HSE predicts that a (100)-oriented surface of VIrGe in F-43m, no. 216 (terminated by VGe over Ir, from the bulk band edges) has a surface electron affinity of 3.60 eV.
HSE predicts that a (01-2)-oriented surface of Na2Ni(SeO4)2·2H2O in P-1, no. 2 (terminated by H over H, 2 O and Na, from the bulk band edges) has a surface electron affinity of 2.70 eV.
r²SCAN gives the (110) surface of Li5La5Si4N12 in P-4b2 (ending in half a plane of La4N4 over N, from the bulk band edges) a surface electron affinity of 0.59 eV.
HSE gives the (010) surface of PbSn3Te4 in Cmmm (ending in Sn2Te2 over PbSnTe2, from the bulk band edges) a surface electron affinity of 3.80 eV.
HSE gives a (10-12)-oriented surface of BaCu2GeS4 in P3121, no. 152 (terminated by CuS2 over Ge, from the bulk band edges) a surface electron affinity of 3.09 eV.
HSE gives a (101)-oriented surface of NdZnAsO in P4/nmm, no. 129 (terminated by As over ZnO, from the bulk band edges) (remark: 4f levels left out) a surface electron affinity of 3.37 eV.
r²SCAN+rVV10 predicts that a (0001)-oriented surface of rhombohedral antimony triselenide in R-3m, no. 166 (terminated by Se over Sb, from the bulk band edges) has a surface electron affinity of 4.97 eV. Measurements on Sb2Se3 (Pnma) find a surface electron affinity of 4.15 eV.
HSE predicts that a (010)-oriented surface of RbHgSbSe3 in P21/c, no. 14 (terminated by half a layer of Sb over 2 Se, from the bulk band edges) has a surface electron affinity of 4.07 eV.
r²SCAN predicts that the (110) surface of SrNb8O14 in Pbam (ending in half a plane of Sr2O2 over Nb, from the bulk band edges) has a surface electron affinity of 3.54 eV.
HSE gives a (001)-oriented surface of Nb2O5 (niobium(V) oxide) in P1, no. 1 (terminated by 3 O over O, 3 O and 4 Nb, from the bulk band edges) a surface electron affinity of 4.06 eV. In the lab, Nb2O5 (phase not stated) shows a surface electron affinity of 4.25 eV.
r²SCAN+U gives a (001)-oriented surface of CaMoO3 in P21/c, no. 14 (terminated by 2 O over Ca, from the bulk band edges) a surface electron affinity of 3.53 eV.
r²SCAN+rVV10 predicts that a free-standing 2D crystal of Zr3SSe5 in P31m, no. 157 (1L) has a surface electron affinity of 5.17 eV.
r²SCAN predicts that a (010)-oriented surface of Ba2V2O7 (barium pyrovanadate) in P-1, no. 2 (terminated by O over VO, from the bulk band edges) has a surface electron affinity of 3.23 eV.
HSE gives a (100)-oriented surface of MgCd2O3 in Cmc21, no. 36 (terminated by Cd over O, from the bulk band edges) a surface electron affinity of 4.44 eV.
r²SCAN+rVV10 predicts that a (001)-oriented surface of K2NdP2S7 in P21/c, no. 14 (terminated by S over S and K, from the bulk band edges) (remark: 4f levels left out) has a surface electron affinity of 3.66 eV.
HSE predicts that a (101)-oriented surface of Sr4Bi2O in I4/mmm, no. 139 (terminated by half a layer of SrO over Sr, from the bulk band edges) has a surface electron affinity of 1.23 eV.